PET-MAD-S 1.6 (machine-learned potential) predicts that W4CS (#119) has a conventional cell volume of 166.4 Å³ and a number of formula units Z of 2.
r²SCAN gives SnZr6Si2 (#174) a conventional cell volume (Z = 1) of 187.7 Å³.
optB88-vdW gives KH2N (#11) a conventional cell volume (Z = 2) of 104.5 Å³.
rVV10 gives Te2SeO7 (#31) a conventional cell volume (20 atoms) of 312.4 Å³.
LDA gives Al3GaIn2P6 (#115) a conventional cell volume (Z = 1) of 257.5 Å³.
GAM predicts that LuGe3 (#63) (remark: doubtful: it relaxed to a cell whose proportions differ from the given one's by over 8%) has a conventional cell volume (16 atoms) of 324.0 Å³.
WC predicts that Bi2AuF8 (#12) has a conventional cell volume (Z = 2) of 305.3 Å³.
vdW-DF3-opt2 predicts that ZrIBr (#62) has a conventional cell volume of 340.4 Å³ and a number of atoms in the cell of 12.
r²SCAN gives Ag2CsPSe3S (#40) a conventional cell volume (32 atoms) of 983.4 Å³.
PBE gives ScLiSTe (#25) a conventional cell volume (4 atoms) of 90.72 Å³ and a volume per atom of 22.68 Å³.
PET-OMat-S (machine-learned potential) gives PdTiTe4 (#164) a conventional cell volume of 162.1 Å³ and a number of atoms in the cell of 6.
r2SCAN+rVV10 predicts that WMo3Se8 (Pmm2) has a conventional cell volume (12 atoms) of 249.1 Å³.